{"formula": "orthorhombic Ba2Cu3O6", "sg": "Fmmm", "xc": "r²SCAN", "magnetic moment [μB per formula unit]": 1.00}
{"formula": "tetragonal BaFeO2F", "sg": "P4/mmm", "xc": "GGA-PBE", "magnetic moment [μB per formula unit]": 0.00}
{"formula": "cubic Laves phase TiCo2", "xc": "revTPSS", "magnetic moment [μB per formula unit]": 1.40}
{"formula": "orthorhombic NiTeO4", "sg": "Imma", "xc": "HSE06", "remark": "not the ground state", "magnetic moment [μB per formula unit]": 2.00}
{"formula": "RuCo2Ag", "sg": "P3m1", "xc": "GGA-PBEsol", "remark": "another spin order may be lower", "magnetic moment [μB per formula unit]": 2.93}
{"formula": "orthorhombic NiAgC4N4", "sg": "Cmcm", "xc": "BEEF-vdW", "remark": "doubtful: it relaxed to a cell whose proportions differ from the given one's by over 8%; other calculations of this phase find no net moment", "magnetic moment [μB per formula unit]": 1.0}
{"formula": "Sr3Zn4As2O4", "sg": "I4/mmm", "xc": "HSE06", "magnetic moment [μB per formula unit]": 0.00}
{"formula": "trigonal Ba2InRuO6", "sg": "P-3m1", "xc": "r²SCAN", "magnetic moment [μB per formula unit]": 0.00}
{"formula": "orthorhombic bismuth tungstate (Bi2WO6)", "sg": "Pbcn", "xc": "r²SCAN", "magnetic moment [μB per formula unit]": 0.00}
{"formula": "cubic LuRh3C", "sg": "Pm-3m", "xc": "r²SCAN", "magnetic moment [μB per formula unit]": 0.00}
{"formula": "monoclinic La3Rh2In3", "sg": "C2/m", "xc": "r²SCAN", "magnetic moment [μB per formula unit]": 0.00}
{"formula": "rhombohedral ZrNb2C2", "sg": "R-3m", "xc": "r²SCAN", "magnetic moment [μB per formula unit]": 0.00}